First-principles data

According to r²SCAN, CaC₂O₂N₂ in No. 161 has a ΔE(VB1–VB2) of 0.00 eV.
At the r²SCAN level, RaGa2GeS6 in P1 shows a ΔE(VB1–VB2) of 0.11 eV.
According to r²SCAN, Nb₂FePdSn₂ in No. 122 has a ΔE(VB1–VB2) of 0.00 eV.
According to r²SCAN, AgAlSeS in Cc has a ΔE(VB1–VB2) of 0.26 eV.
According to r²SCAN, SrMo₂O₄(PO₄)₂ in No. 14 has a ΔE(VB1–VB2) of 0.00 eV.
At the r²SCAN level, Sr₁₀Mg₅W₂Mo₃O₃₀ in No. 12 shows a ΔE(VB1–VB2) of 0.00 eV.
At the r²SCAN level, Rb₃Sc(AsO₄)₂ in No. 164 shows a ΔE(VB1–VB2) of 0.00 eV.
According to r2SCAN+rVV10, Cs₃CdBr₅ in No. 140 has a ΔE(VB1–VB2) of 0.00 eV.
At the r²SCAN level, MgCu₂P₄ in No. 70 shows a ΔE(VB1–VB2) of 0.63 eV.
At the r²SCAN level, K₂NaSbF₆ in No. 14 shows a ΔE(VB1–VB2) of 0.00 eV.
According to r2SCAN+rVV10, Sr₂SnS₄ in No. 65 has a ΔE(VB1–VB2) of 0.16 eV.
At the r²SCAN level, SrCe₂PN₅ in No. 140 shows a ΔE(VB1–VB2) of 0.16 eV.
According to r2SCAN+rVV10, C₆H₇O₂P in No. 33 has a ΔE(VB1–VB2) of 0.00 eV.
At the r2SCAN+rVV10 level, SrAs₃ in No. 12 shows a ΔE(VB1–VB2) of 0.63 eV.
According to r²SCAN, K₃Sc₂InO₆ in No. 12 has a ΔE(VB1–VB2) of 0.00 eV.
At the r2SCAN+rVV10 level, Pb(SH)Br in No. 12 shows a ΔE(VB1–VB2) of 0.16 eV.
According to r²SCAN, RbK₃(SeO₃)₂ in No. 147 has a ΔE(VB1–VB2) of 0.20 eV.
At the r2SCAN+rVV10 level, CaLaAsSe in No. 160 shows a ΔE(VB1–VB2) of 0.00 eV.
According to r²SCAN, Ca₃Ge₂As₄ in No. 14 has a ΔE(VB1–VB2) of 0.19 eV.
At the r²SCAN level, tetragonal Ruddlesden-Popper Sr3Hf2O7 in I4/mmm shows a ΔE(VB1–VB2) of 0.00 eV.
At the r²SCAN level, Mg₂SnS₄ in No. 91 shows a ΔE(VB1–VB2) of 0.00 eV.